compound & space group & functional & result \\
\hline
ThCs$_{2}$Cl$_{4}$I$_{2}$ & C2/m & r2SCAN meta-GGA & unit cell volume 721.4 Å³; number of formula units Z 2; volume per atom 40.08 Å³ \\
ordered Mg$_{0.5}$Hg$_{0.5}$SnO$_{3}$ & R3 & r2SCAN meta-GGA & unit cell volume (hexagonal axes, 30 atoms) 369.4 Å³ \\